hexagonal Ba4Nb2O9 (P63/m) | G0W0@r2SCAN (with r2SCAN's spin-orbit coupling added) | theoretical least direct gap by G0W0 with spin-orbit coupling: 5.65 eV | theoretical excess of the least direct gap over the band gap by G0W0 with spin-orbit coupling: 0.00 eV